formula & space group & case & experiment & theory & remark & result \\
\hline
Sr3AsCl3 & Pm-3m & - & - & r²SCAN+rVV10 & - & nearest-neighbour Sr–As distance 3.03 Å; nearest-neighbour Sr–Cl distance 3.03 Å \\
TbPd2Ge2 & I4/mmm & - & - & r²SCAN & - & formation energy from the elements -0.85 eV per atom \\
Ba8Cu3Au3Zn2 & P1 & - & - & PBEsol & - & average volume per atom 32.0 Å³/atom \\
NbAlB$_3$ & No. 63 & - & - & r²SCAN & metallic, and in good metals electrons carry most of the heat & bulk-to-shear modulus ratio 1.58; longitudinal sound velocity v$_L$ 8.96 km s⁻¹; transverse elastic wave velocity v$_t$ 5.25 km s⁻¹; v$_m$ 5.82 km s⁻¹; Debye temperature (Θ$_D$) 818 K; theoretical minimum κ$_L$ 2.4 W/m·K \\
NbRuNiAl & No. 119 & at 6 GPa & - & PBEsol & - & lowest zone-centre optic mode frequency (negative when imaginary) 166.2 cm-1 \\
UNbC$_2$ & No. 166 & - & - & r²SCAN & - & average volume per atom 13.0 Å³/atom \\
GePTe$_3$ & No. 148 & +3% biaxial strain in the (0001) plane & - & PET-OMAD-S+D3(BJ) (machine-learned potential) & - & lowest zone-centre optic mode frequency (negative when imaginary) 66.70 cm-1 \\
CsPtTeO$_6$ & No. 149 & - & - & r²SCAN & - & size of the spin moment per platinum atom with spin-orbit interaction included 0.29 μ_B; net spin magnetic moment including spin–orbit interaction 0.94 μB per formula unit \\
K$_2$CdSiO$_4$ & No. 29 & - & - & HSE06 & - & calculated band gap 4.41 eV \\
LaAu$_3$F$_{12}$ & No. 167 & - & - & r²SCAN & - & electric field gradient V$_{zz}$ at La -2.81 ×10²¹ V/m²; EFG asymmetry (La) 0.00; magnitude of the La quadrupole coupling constant 14.0 MHz; highest-frequency La NQR line 3.00 MHz \\
ordered SiTe$_{0.5}$Se$_{1.5}$ & No. 8 & - & - & r²SCAN+rVV10 & - & Si 3p orbital occupancy per atom 2.3; Te 5s orbital occupancy per atom 1.8; tellurium 5s band centre (filled states only, valence band top at zero) -10.31 eV; Te 5p orbital occupancy per atom 4.2; tellurium 5p band centre (filled states only, valence band top at zero) -1.95 eV; Se 4p orbital occupancy per atom 4.4 \\
CrMnIr$_4$Ga$_2$ & No. 123 & - & - & r²SCAN & - & Ga 4s orbital occupancy per atom 1.2; occupied Ga 4s band centre relative to E$_F$ -8.12 eV; Ga 4p orbital occupancy per atom 2.4; occupied Ga 4p band centre relative to E$_F$ -4.89 eV \\
MgGeSb2 & I-42d & Mn on Mg's site, in the growth that favours it most & - & r²SCAN+rVV10 with HSE06 band edges & - & defect formation energy ΔH$_D$,q (q = -1, E$_F$ = E$_V$) 1.35 eV; defect formation energy ΔH$_D$,q (q = -2, E$_F$ = E$_V$) 2.78 eV \\
RaMn$_2$As$_2$ & No. 139 & - & - & r²SCAN+rVV10 & - & Mn 3d orbital occupancy per atom 5.5; manganese 3d band centre (filled states only, valence band top at zero) -3.05 eV; As 4s orbital occupancy per atom 1.8; arsenic 4s band centre (filled states only, valence band top at zero) -10.72 eV; As 4p orbital occupancy per atom 4.6; arsenic 4p band centre (filled states only, valence band top at zero) -2.67 eV \\
Zr2MoMn2Fe & Cmcm & double counting: fixed, bands: r2scan, kelvin: 600 & - & r²SCAN+DMFT at 600 K with a fixed double counting & - & magnetic-ion character at the poorer band edge in DMFT, set to 0 if gapless or if a wide band determines the gap 0.00 % \\
Nb$_3$RuB$_7$ & No. 63 & - & - & r²SCAN & - & mean Bader atomic volume of niobium 12.1 Å³; mean Bader atomic volume of ruthenium 12.3 Å³; mean Bader atomic volume of boron 8.0 Å³ \\
NaAc2USe6 & R3 & - & - & r²SCAN+rVV10 & - & Ac 6d orbital occupancy per atom 1.7; Ac 5f orbital occupancy per atom 0.4; actinium 5f band centre (filled states only, valence band top at zero) -2.54 eV; U 6d orbital occupancy per atom 2.6; U 5f orbital occupancy per atom 2.8; uranium 5f band centre (filled states only, valence band top at zero) -0.60 eV \\
HfAuAl & No. 189 & - & - & r²SCAN & - & optical absorption per unit volume of a small spherical particle in water between 400 and 700 nm 12 μm²/μm³; optical absorption per unit volume of a small spherical particle in water between 700 and 1350 nm 3.7 μm²/μm³ \\
ErOs$_2$ & No. 227 & - & - & PET-OMat-S (machine-learned potential) & - & average volume per atom 17.9 Å³/atom \\
SrPdF$_6$ & No. 166 & - & - & mBEEF & - & average volume per atom 13.5 Å³/atom \\
Sc$_5$Si$_4$ & No. 92 & - & - & r²SCAN, harmonic & - & max. phonon freq. (r2SCAN) 379 cm-1; lowest cell-doubling phonon frequency (r2SCAN, negative if imaginary) 53 cm-1; upper-to-lower edge frequency ratio of the lowest phonon band gap (r2SCAN, 1 if no gap) 1.04; harmonic ρc_v(298 K) from r2SCAN 1.962 MJ/(m³·K) \\
CsLaP$_4$O$_{12}$ & No. 4 & - & - & PBE & - & lattice parameter along the a axis 7.328 Å; length of lattice vector b 9.431 Å; length of lattice vector c 8.982 Å; lattice angle β 99.45 deg \\
SrLa$_2$Ag$_3$Au$_3$ & No. 189 & - & - & r²SCAN & - & density of states within about 0.2 eV of the Fermi energy 0.650 states/eV per atom \\
C & No. 227 & - & linear thermal expansion coefficient = 1 10⁻⁶/K (diamond, 300 K, type IIa), Grüneisen parameter = 1.1 (diamond, 293 K, from expansion) & r²SCAN & - & mean linear CTE at 300 K 1.1 10⁻⁶/K; mean coefficient of linear thermal expansion from 300 to 1000 K 3.2 10⁻⁶/K; direction-averaged linear thermal expansivity at 300 K from a full quasi-harmonic calculation 1.1 10⁻⁶/K; thermodynamic Gruneisen parameter (300 K) 0.81; thermal pressure coefficient at 300 K 1.4 MPa/K; zero-point lattice expansion ΔV/V 1.14 % of volume \\